DFT results

formula & symmetry & system & theory & result \\
\hline
rubidium potassium oxide (RbKO) & P4/nmm, tetragonal & - & QSGW & calculated band-gap energy 5.6 eV \\
zirconium aluminum nitride (Zr₃AlN) & Cmcm, orthorhombic & - & r2SCAN meta-GGA & shear modulus 97 GPa; Young's modulus of elasticity 239 GPa \\
TaV3 & Fm-3m & - & DFT-LDA & mean atomic volume 14 Å³ per atom \\
potassium iron niobium oxide (KFe₃Nb₄O₁₂) & Im3̄, cubic & - & r²SCAN+U & mean atomic volume 12 Å³ per atom \\
belloite (Cu(OH)Cl) & - & - & DFT (PBEsol) & bandwidth of the frontier d states 1.36 eV; largest hopping integral in the frontier d bands 0.191 eV; dimensionality of the network of ions linked by large transfer integrals 2; frontier d-level spread 0.49 eV \\
ordered Ba₀.₅Sr₀.₅MnO₃ & P6̄m2, hexagonal & superlattice, 1/1 stacking & r2SCAN meta-GGA & largest on-site spin moment 2.806 μB \\
ZrMoP4 & Cm & - & r2SCAN meta-GGA & formation energy per atom -0.7 eV atom⁻¹ \\
Cd7Te6Br2 & P-4m2 & start: r²SCAN & G0W0 from r²SCAN & smallest direct energy gap from single-shot GW with r²SCAN orbitals and eigenvalues 1.94 eV; minimum direct gap minus fundamental gap from G0W0 on top of r2SCAN 0.00 eV \\